Compound; Symmetry; Functional; Result
tetragonal AgIn3Sb2Se2; P-4m2; r²SCAN+rVV10; "unit cell volume 248.6 Å³; number of atoms in the cell 8"
orthorhombic Ag2S; Cmcm; r²SCAN+rVV10; "unit cell volume 232.3 Å³; number of atoms in the cell 12"
Heusler HfPd2Al; Fm-3m; GGA-PBEsol; "unit cell volume 255.8 Å³; number of atoms in the cell 16; volume per atom 15.98 Å³"
monoclinic HgN3; P2_1/c; vdW-DF-cx; "unit cell volume 250.6 Å³; number of atoms in the cell 16"
hexagonal Ba3Bi2Li3Sb; P-62m; vdW-DF-cx; "unit cell volume 289.9 Å³; number of atoms in the cell 9"
trigonal ordered In0.5Ga0.5Se0.5Te0.5; P3m1; PBE+D3(BJ); "unit cell volume 237.9 Å³; number of atoms in the cell 8"
WMo2N; C2221; r²SCAN; "unit cell volume 210.6 Å³; number of atoms in the cell 16"
γ-Cl2Pd; -; HSE06+D3; unit cell volume (6 atoms) 129.2 Å³
rhombohedral AsAu5; R32; GGA-PBEsol; "unit cell volume (hexagonal axes) 314.8 Å³; number of atoms in the cell 18; volume per atom 17.49 Å³"
monoclinic ordered Ge0.25Si0.75; Cm; MACE-MPA-0 (machine-learned potential); "unit cell volume 505.9 Å³; number of atoms in the cell 24"
orthorhombic As3BiGa4; Pmm2; RPBE; "unit cell volume (8 atoms) 218.8 Å³; volume per atom 27.35 Å³"
rhombohedral Bi3Cd2KMg2; R-3m; TM; unit cell volume (hexagonal axes, Z = 3) 751.9 Å³
In2Al2PAs3; R3m; LDA; "unit cell volume (hexagonal axes) 581.6 Å³; number of formula units Z 3"
Ag; -; r²SCAN; "unit cell volume 69.25 Å³; number of atoms in the cell 4"
rhombohedral AlPSZn; R3m; PET-MAD-S 1.6+D3(BJ) (machine-learned potential); "unit cell volume (hexagonal axes) 236.8 Å³; number of atoms in the cell 12"
trigonal LaO3Sc; P-3m1; PET-OMat-S (machine-learned potential); "unit cell volume 140.0 Å³; number of atoms in the cell 10"
tetragonal CoNiPd2; I4/mmm; r²SCAN; unit cell volume (Z = 2) 104.2 Å³
trigonal Ag2BaCaIn2; P-3m1; r²SCAN; "unit cell volume 171.4 Å³; number of formula units Z 1"
hexagonal CdGaPr; P-62m; r²SCAN; "unit cell volume 216.8 Å³; number of formula units Z 3"
rhombohedral Ba2BiO6Sc; R-3; GGA-PBEsol; unit cell volume (hexagonal axes, 30 atoms) 436.9 Å³
monoclinic Nb2O5; C2/m; MACE-MPA-0 (machine-learned potential); "unit cell volume 269.1 Å³; number of atoms in the cell 14; volume per atom 19.22 Å³"
orthorhombic P2SrV; Cmce; r²SCAN; "unit cell volume 754.7 Å³; number of atoms in the cell 32"
Nb3Ta7; C2/m; PET-MAD-S 1.6 (machine-learned potential); "unit cell volume 363.8 Å³; number of atoms in the cell 20"
monoclinic BaHfO6SrZr; C2/c; r²SCAN; "unit cell volume 569.4 Å³; number of formula units Z 4"